We ran r²SCAN+SOC on a neutral Ru vacancy in Ru2GeSn (P4/mmm) (32-atom cell) and found that its density of states within about 0.4 eV of the Fermi level is 0.321 states/eV per atom.